Formula & Symmetry & Case & Method & Remark & Result \\
\hline
BaPdZrS$_3$ & P2$_1$/m, #11 & - & r2SCAN & - & modulus of elasticity in shear 25.7 GPa; Young's modulus of elasticity 68.0 GPa; Poisson coefficient 0.32; calculated density 5.33 g/cm^3; inverse volume compressibility 59.3 GPa; universal anisotropy index A^U 3.4 \\
Y$_2$ScAlC & P4/mmm, #123 & - & r2SCAN & - & V$_{zz}$(Y) -20.0 ×10²¹ V/m²; Y quadrupolar asymmetry parameter η$_Q$ 0.02; V$_{zz}$(Sc) -12.4 ×10²¹ V/m²; Sc quadrupolar asymmetry parameter η$_Q$ 0.00; magnitude of the Sc quadrupole coupling constant 66.0 MHz; frequency of the uppermost Sc NQR line 14.1 MHz \\
Na$_2$LaYSe$_4$ & P2/m, #10 & - & WC & doubtful: it includes the strain energy of another functional's geometry & formation energy from the elements -1.79 eV atom⁻¹ \\
SrGeO$_3$(211) slab & Pm$\bar{3}$m, #221 & top layer a half layer of O, then SrGeO, from the bulk band edges & r2SCAN & - & surface electron affinity (EA) 5.69 eV \\
Ga2Al2BP5 & R3m & +1.5% biaxial strain in the (10-10) plane & PBEsol & without LO-TO splitting & highest optical phonon frequency at Γ 687 cm^-1 \\
Ba3InBi & C2/m & - & r²SCAN+rVV10 & - & interband ε$_2$ averaged over 800–2500 nm 15 \\
AgBi$_2$Se$_3$Cl & P2$_1$/m, #11 & missing bismuth atom (v$_{Bi}$), site 2e at 0.19 0.25 0.93, in the growth that favours it most & r²SCAN+rVV10 with HSE06 band edges & - & midgap formation energy 1.21 eV \\
ScNi5 & F-43m & - & r2SCAN & - & formation energy from the elements -0.23 eV atom⁻¹ \\
reidite (ZrSiO$_4$) & - & conduction electrons & HSE06 + SOC & The electrons are so heavy that they may hop rather than move in bands, which the calculation assumes & S at carrier concentration 1e+18 cm⁻³ and T = 900 K -881 μV/K; S at carrier concentration 1e+19 cm⁻³ and T = 900 K -682 μV/K; S at carrier concentration 1e+20 cm⁻³ and T = 900 K -484 μV/K; S at carrier concentration 1e+21 cm⁻³ and T = 900 K -285 μV/K \\
Ti$_2$Pt$_2$In & P4/mbm, #127 & - & OFR2 & - & reflectance at 589 nm 57.07 %; imaginary refractive index (589 nm) 3.510; refractive index at 193 nm 1.112; imaginary refractive index (193 nm) 2.402 \\
ordered GaSb$_{0.125}$As$_{0.875}$ & F$\bar{4}$3m, #216 & - & r2SCAN & - & bandgap temperature coefficient dE_g/dT at 300 K -0.34 meV/K; energy gap shift due to zero-point motion -55 meV; total bandgap shift (zero-point + thermal) at 300 K -124 meV; E$_g$(300 K) − E$_g$(0 K) -69 meV; average high-frequency dielectric constant ε$_∞$ 12.40 \\
Ti$_5$Ge$_3$Se & P6$_3$/mcm, #193 & - & MACE-MPA-0 (machine-learned potential) & - & C$_{44}$ 74.02 GPa; Hill-averaged Poisson ratio 0.290; polycrystalline longitudinal sound velocity 6.466 km s⁻¹; shear sound speed (polycrystalline) 3.515 km s⁻¹; Debye temperature from elastic wave velocities 461.8 K \\
KNdF$_4$ & Pnma, #62 & - & r²SCAN0 & - & calculated density 4.82 g/cm^3; energy relative to competing phases -41 meV/atom \\
YCBr & C2/m, #12 & - & r²SCAN with the coupling to phonons & - & Sommerfeld coefficient γ (r2SCAN, SOC-corrected where applicable) 2.98 mJ/(mol K²) \\
C$_7$H$_{11}$N$_3$O$_2$S & P$\bar{1}$, #2 & - & r²SCAN+rVV10 & - & CBM effective mass 12.00 mₑ \\
Hf$_6$In$_2$S & Fm$\bar{3}$m, #225 & - & LDA & doubtful: the gap is so narrow that the bands may be crossed or inverted & computed minimum vertical band gap 0.173 eV \\
Sr$_2$AlGeP & P2$_1$/m, #11 & nickel substitutional on aluminum (Ni$_{Al}$) & r²SCAN+rVV10 with HSE06 band edges & - & (+/0) donor level above the valence band 0.07 eV; (+/0) donor level below the conduction band 0.61 eV; (0/−) acceptor level above the valence band 0.36 eV; (0/−) acceptor level below the conduction band 0.32 eV \\
C & Fd$\bar{3}$m, #227 & substitutional copper impurity (Cu$_{C}$), in the growth that favours it most & r²SCAN with HSE06 band edges & - & midgap formation energy 9.43 eV \\
Nd(OH)2Cl & P21/m & - & r2SCAN & - & static dielectric constant κ 9.4 \\
Hf2GaSb3 & P-4m2 & - & r2SCAN & - & stiffness matrix element C$_{11}$ 176 GPa; stiffness matrix element C$_{12}$ 65.1 GPa; stiffness matrix element C$_{13}$ 55.7 GPa; stiffness matrix element C$_{33}$ 203 GPa; stiffness matrix element C$_{44}$ 57.3 GPa; stiffness matrix element C$_{66}$ 99.5 GPa \\
Ta$_2$O$_5$ & Cmcm, #63 & at 300 K & r2SCAN & - & phonon frequency below which 50% of the heat is carried for a grain size of 100 nm 72 cm^-1; phonon frequency below which 90% of the heat is carried for a grain size of 100 nm 333 cm^-1 \\
MgAuF$_6$ & R$\bar{3}$, #148 & - & r²SCAN and HSE06 & - & ε$_∞$ 2.80; phonon contribution to the static permittivity 2.26; refractive index n 1.67; birefringence 0.025; sub-gap reflectivity R 0.064; electronic part of the polarisability (α$_{el}$) 9.10 Å³ per formula unit \\
Lu$_5$Y$_3$O$_{12}$ & I2$_1$2$_1$2$_1$, #24 & - & r2SCAN & - & ε$_∞$ 3.82; phonon contribution to the static permittivity 8.97; refractive index n 1.95; birefringence 0.002; sub-gap reflectivity R 0.104; electronic part of the polarisability (α$_{el}$) 33.0 Å³ per formula unit \\
YBi(PO$_4$)$_2$ & I$\bar{4}$m2, #119 & missing oxygen atom (v$_{O}$), site 8i at 0.32 0 0.1 & r²SCAN with HSE06 band edges & further charges may be stable & (2+/0) transition level above the valence band 2.71 eV; (2+/0) transition level below the conduction band 3.53 eV; (0/−) acceptor level above the valence band 5.00 eV; (0/−) acceptor level below the conduction band 1.24 eV; (−/2−) double acceptor level above the valence band 5.39 eV; (−/2−) double acceptor level below the conduction band 0.86 eV \\